With PBEsol, we obtain for Pt3Fe2Co (Pmm2) (remark: another spin order may be lower) a total spin moment of 8.43 μB per formula unit.
With WC, we obtain for HfVO4 (hafnium vanadium oxide) (No. 129) (remark: another spin order may be lower) a total spin moment of 1.00 μB per formula unit.
Calculations on GaZr4N3 (gallium zirconium nitride) (No. 194) with PBEsol yield a magnetic moment per formula unit of 0.00 μB.
With PBE, we obtain for ZrBr (zirconium bromide) (No. 187) a total spin moment of 0.00 μB per formula unit.
With r2SCAN, we obtain for Ta2BC (Cmcm) a magnetic moment per formula unit of 0.00 μB.
With rev-vdW-DF2, we obtain for PtSnBr4Cl2 (No. 1) a total magnetic moment per formula unit of 0.00 μB.
Calculations on Mn6Si (manganese silicide) (No. 166) with r2SCAN+rVV10 (remark: doubtful: the run may have ended in a false, metastable or unconverged electronic or spin state; another spin order may be lower) yield a magnetic moment of 21.80 μB/formula unit.
With PBEsol, we obtain for Nd2FeCrO6 (neodymium iron chromium oxide) (No. 123) (remark: another spin order may be lower) a total magnetic moment of 11.58 μB per formula unit.
Calculations on NaCoMoCl6 (P312) with r2SCAN+U yield a net moment of 0.00 μB/formula unit.
Calculations on KSrLaTi2ReO9 (No. 158) with r2SCAN+U yield a total magnetic moment of 0.00 μB per formula unit.
With HSE06, we obtain for Mg2NCl (No. 122) a total magnetization per formula unit of 0.00 μB.
With LDA, we obtain for BiFeO3 (bismuth iron oxide) (No. 160) a magnetic moment of 0.00 μB/formula unit.
With r2SCAN, we obtain for HfZr2As2Te2 (No. 166) a net moment of 0.00 μB/formula unit.
With PBE, we obtain for EuIrGe3 (I4mm) (remark: in its own antiferromagnetic order) a total spin moment of 0.00 μB per formula unit.
With r2SCAN, we obtain for ZnIn2SiAs4 (I-42m) a net magnetic moment of 0.00 μB per formula unit.
With PBEsol, we obtain for LiCrS2 (lithium chromium sulfide) (No. 164) a net magnetic moment of 0.00 μB per formula unit.